Calculated properties

We ran PET-OMat-S (machine-learned potential) on the (112̄0) surface of In₂AlSb₃ [P3m1] (film 9.1 angstroms in thickness) and found that its γ_surf is 0.38 J/m². When the (0001) surface of CsTi₂Se₄ [R3̄m] is calculated with PBE, the γ_surf is 0.18 J/m². We ran r2SCAN on the (1 0 0) surface of Ba₂Ni₂Ga₃Ge [Cm] (non-spin-polarized) and found that its γ_surf is 0.64 J/m². We ran r2SCAN on the (1 1 1) surface of Sc₃ZnO [Pm3̄m] and found that its γ_surf is 1.57 J/m². When the (1 0 0) surface of CoRhO₂(OH)₂ [Pm] (non-spin-polarized) is calculated with r²SCAN+rVV10, the γ_surf is 1.70 J/m². We ran r2SCAN on the (1 0 0) surface of Sn₆As₂P₃S [Cmmm] (another cut of the same face) and found that its γ_surf is 0.38 J/m². When the (0 0 1) surface of Al₄GeO₈ [C2/m] (film 7.6 angstroms in thickness) is calculated with PBEsol, the γ_surf is 1.51 J/m². We ran r2SCAN on the (1 0 0) surface of TiNiGe₂ [Pmn2₁] (film 7.7 angstroms in thickness) and found that its γ_surf is 1.20 J/m².